DFT results

## BaSnGeAs2 (P42mc)
HSE06 results
unit cell volume (Z = 4): 585.6 Å³

## YbO(OH) (P21/m)
r²SCAN results
unit cell volume (8 atoms): 83.76 Å³

## Sn2RbBr5 (I4/mcm)
r²SCAN+rVV10 results
unit cell volume: 1020 Å³
number of atoms in the cell: 32
volume per atom: 31.87 Å³

## Zn2MgS3 (Cmc2_1)
r²SCANh results
unit cell volume (24 atoms): 494.4 Å³

## AlNb4C2P (P-6m2)
SCAN results
unit cell volume (Z = 1): 113.7 Å³

## VHfO4 (I-4m2)
CHGNet 0.3.0 (machine-learned potential) results
unit cell volume: 154.9 Å³
number of formula units Z: 2

## Ga2AlPd4Sc (P4/mmm)
r²SCAN results
unit cell volume: 121.0 Å³
number of atoms in the cell: 8

## NbSnBaTlO6 (F-43m)
r²SCAN results
unit cell volume (40 atoms): 548.4 Å³
volume per atom: 13.71 Å³